Co3S4 (Fd-3m) by r2SCAN → main component V_zz of the EFG tensor at S 0.84 ×10²¹ V/m², electric field gradient asymmetry η at the sulfur nucleus 0.00, S quadrupolar coupling constant C_Q (absolute value) 1.41 MHz, highest pure quadrupole resonance frequency of sulfur 0.706 MHz
VRhAs (#189) by r2SCAN → main component V_zz of the EFG tensor at V 3.59 ×10²¹ V/m², electric field gradient asymmetry η at the vanadium nucleus 0.91, V quadrupolar coupling constant C_Q (absolute value) 4.51 MHz, highest pure quadrupole resonance frequency of vanadium 0.880 MHz, main component V_zz of the EFG tensor at Rh -3.57 ×10²¹ V/m², electric field gradient asymmetry η at the rhodium nucleus 0.45
BaYIn2 (#123) by r2SCAN → main component V_zz of the EFG tensor at In 0.32 ×10²¹ V/m², electric field gradient asymmetry η at the indium nucleus 0.00, In quadrupolar coupling constant C_Q (absolute value) 5.99 MHz, highest pure quadrupole resonance frequency of indium 0.998 MHz
BaZn2(AsO4)2 (R-3) by r2SCAN → main component V_zz of the EFG tensor at Ba 9.79 ×10²¹ V/m², electric field gradient asymmetry η at the barium nucleus 0.00, Ba quadrupolar coupling constant C_Q (absolute value) 55.9 MHz, highest pure quadrupole resonance frequency of barium 27.9 MHz, main component V_zz of the EFG tensor at Zn -0.90 ×10²¹ V/m², electric field gradient asymmetry η at the zinc nucleus 0.00